DFT results

DFT-r2SCAN predicts that ordered Mg₀.₅Zn₄.₅Cu in P6/mmm, hexagonal has a Cu-3d N(E_F) per eV per Cu atom of 0.045 and a Zn-3d N(E_F) per eV per Zn atom of 0.005.
DFT-r2SCAN predicts that TiBiGeO₆ in P3̄1c, trigonal has a density of states at the Fermi level with spin-orbit coupling of 0.28 per eV per atom.
DFT-r2SCAN gives intermetallic Th₂Pd in I4/mcm, tetragonal a principal EFG component V_zz at the Th site of -40.1 ×10²¹ V/m², a (V_xx − V_yy)/V_zz at the Th site of 0.36, a Th quadrupolar coupling constant C_Q (absolute value) of 3017 MHz, a highest pure quadrupole resonance frequency of thorium of 884 MHz, a principal EFG component V_zz at the Pd site of -5.37 ×10²¹ V/m² and a (V_xx − V_yy)/V_zz at the Pd site of 0.00.
HSE06 with spin-orbit coupling where it matters, averaged at 300 K, over all directions predicts that SnCdAg₂SeS₃ in Cm, monoclinic has an average hole effective mass (HSE06) of 0.65 m_e.
DFT-r2SCAN predicts that Zr6Fe2Ir in Immm has a net magnetization of 0.0 μB per atom.
DFT-r2SCAN gives La2MgCu3Ge4 in P-4m2 a plasma energy ħω_p of 3.59 eV, an RMS Fermi velocity of 5.88 ×10⁵ m/s, a bulk resistivity × electron mean free path of 24.4 ×10⁻¹⁶ Ω m², a minimum plasma energy ħω_p of 2.67 eV, a max. plasma freq. of 3.98 eV and a ρ_0λ along the best axis of 21.1 ×10⁻¹⁶ Ω m².
HSEsol predicts that intermetallic HfZrPd₃Ag in Imm2, orthorhombic has a volume of 17 Å3/atom.
r2SCAN+SOC gives conduction electrons in Mg₂B₂₄C in P4̄n2, tetragonal a Seebeck coefficient S at T = 900 K and doping concentration 1e+18 cm⁻³ of -628 μV/K, a Seebeck coefficient S at T = 900 K and doping concentration 1e+19 cm⁻³ of -431 μV/K, a Seebeck coefficient S at T = 900 K and doping concentration 1e+20 cm⁻³ of -244 μV/K and a Seebeck coefficient S at T = 900 K and doping concentration 1e+21 cm⁻³ of -107 μV/K.